First-principles data

compound  symmetry  system  functional  wavenumber of the lowest-lying optical phonon at the Brillouin zone centre (negative if imaginary) [cm^-1]
ordered HfPtZn$_{0.5}$Hg$_{0.5}$  C2/m  +0.8% biaxial strain parallel to (001)  SevenNet-l3i5 (machine-learned potential)  38.78